{"formula": "cubic KPd₂H", "sg": "Fd3̄m", "xc": "DFT (r2SCAN)", "unit cell volume [Å³]": 550.5, "number of atoms in the cell": 32}
{"formula": "monoclinic CsH₂N", "sg": "Cm", "xc": "DFT-PBEsol", "unit cell volume (Z = 2) [Å³]": 145.4}
{"formula": "RuAl2B2", "sg": "P4/mbm", "xc": "SevenNet-0 (machine-learned potential)", "unit cell volume (10 atoms) [Å³]": 103.0, "volume per atom [Å³]": 10.30}
{"formula": "NaSeCN", "sg": "R3m", "xc": "DFT (r2SCAN)", "unit cell volume (hexagonal axes, 12 atoms) [Å³]": 260.5, "volume per atom [Å³]": 21.71}